Ti3SiC2 (0001) [P63/mmc] grown on Ti (0001) [P63/mmc] | r2SCAN+rVV10 | interfacial work of separation 6.25 J/m2 | closest atomic contact across the interface 2.68 Å | work function difference (Ti3SiC2 minus Ti) 0.744 eV
TiO2 (110) [P42/mnm] grown on Sr4P2O (110) [I4/mmm] | r2SCAN+rVV10 | interfacial work of separation 0.902 J/m2 | closest atomic contact across the interface 2.49 Å | interfacial dipole 2.79 eV
lambda-MnO2 | r2SCAN+U | fully spin-polarised energy range at the top of the valence band 0.25 eV | spin splitting between the conduction band edges 0.11 eV
Y3MgAgAu2Ga2 in Amm2 | r²SCAN | elastic modulus c11 98.9 GPa | elastic modulus c12 88.4 GPa | elastic modulus c13 71.2 GPa | elastic modulus c22 118 GPa | elastic modulus c23 55.0 GPa | elastic modulus c33 129 GPa
KSr4(BO3)3 in Ama2 | HSE | calculated E_gap 6.0 eV [expt.: optical gap = 3.91 eV (powder, 298 K, diffuse reflectance)]
Ba6BiSb2P in P21/c | r2SCAN+rVV10 | average volume per atom 45 Å^3/atom
ZnGaAlTe4 in I-4, (110) surface, ending in half a plane of GaTe2 over Te | r2SCAN+rVV10 | surface energy σ 0.6 J/m2
CaMoO3 in Pnma | r2SCAN+U | bulk modulus B 178 GPa